Simulation summary

| compound | space group | theory | heat of formation [eV/atom] | experiment |
|---|---|---|---|---|
| CrCl3 | C2/m | rev-vdW-DF2 | -1.30 | formation enthalpy = -560 kJ/mol (monoclinic) |